Calculated properties

YRuSi [P4/nmm, tetragonal] by r2SCAN => heat of formation -0.9 eV/atom
Ti3ZnB4 [Pmmm] by PET-OMAD-S (machine-learned potential) => heat of formation -0.9 eV/atom
Sr₂TiPd₃Sb₄ [P4̄m2, tetragonal] by r2SCAN => heat of formation -0.8 eV/atom
Si₂Se [Cmcm, orthorhombic] by r2SCAN+rVV10 => heat of formation -0.2 eV/atom
VCo3 [Pm-3m] by r2SCAN => heat of formation 0.0 eV/atom
Sr5As2S2 [Cmcm] by r2SCAN => heat of formation -1.7 eV/atom
Sr4Sb2O [I4mm] by HSE06 => heat of formation -1.7 eV/atom
CsCo₄As₁₂ [Im3̄, cubic] by r2SCAN => heat of formation -0.2 eV/atom
PdGaCrO₆ [P4₂nm, tetragonal] by r2SCAN => heat of formation -1.4 eV/atom
CsYCdS₃ [Cmcm, orthorhombic] by r2SCAN+rVV10 => heat of formation -1.7 eV/atom
RuPt [R-3m] by r2SCAN => heat of formation 0.0 eV/atom
AgCuMnF6 [P42nm] by r2SCAN+U => heat of formation -2.1 eV/atom
InAl₄As₂Sb₃ [Cm, monoclinic] by PET-OMAD-S+D3(BJ) (machine-learned potential) => heat of formation -0.1 eV/atom
Nb8Si [P4bm] by r2SCAN => heat of formation -0.1 eV/atom
EuBiW₂O₉ [Pnma, orthorhombic] by r2SCAN+D4 => heat of formation -2.4 eV/atom
HfFeIr₂Co₂Al₂ [P4̄m2, tetragonal] by MACE-MPA-0 (machine-learned potential) => heat of formation -0.6 eV/atom
Zn₈In₇BP₈S₈ [P1, triclinic] by HSE06 => heat of formation -0.6 eV/atom
MgSb2Te4 [R-3m] by r2SCAN+rVV10 => heat of formation -0.4 eV/atom
NbW2S3TeSe2 [Cm] by rVV10 => heat of formation -0.7 eV/atom
CmZnSbO [P4/nmm] by r2SCAN => heat of formation -1.8 eV/atom
Sc2GeO5 [Cmc21] by TM (remark: doubtful: it includes the strain energy of another functional's geometry) => heat of formation -2.9 eV/atom
Ga₃₁SbO₄₈ [P1, triclinic] by r2SCANh => heat of formation -2.0 eV/atom
Cu₃Mg₂SbO₆ [R3̄c, rhombohedral] by r2SCAN+rVV10 => heat of formation -1.7 eV/atom
Y₃MnCo₈ [R3̄m, rhombohedral] by r2SCAN => heat of formation -0.1 eV/atom
HfTa₃WB₅O₂₀ [I4₁md, tetragonal] by HSE06 => heat of formation -2.7 eV/atom
V₄Mo₂O₁₃ [P1, triclinic] by r2SCAN+U => heat of formation -2.2 eV/atom
Fr2LaInBr6 [Fm-3m] by r2SCAN+rVV10 => heat of formation -1.8 eV/atom
Rb₂SrCaAs₂ [P4̄m2, tetragonal] by BEEF-vdW => heat of formation -0.8 eV/atom
Hg₆SSeTe₄ [P3m1, trigonal] by PET-MAD-S 1.6 (machine-learned potential) => heat of formation -0.2 eV/atom
Gd2BiO2 [I4/mmm] by MACE-MPA-0 (machine-learned potential) => heat of formation -2.7 eV/atom
SrInAs [Pnma, orthorhombic] by r2SCAN => heat of formation -0.9 eV/atom
Mg2Ag4Ga5 [Immm] by r2SCAN => heat of formation 0.0 eV/atom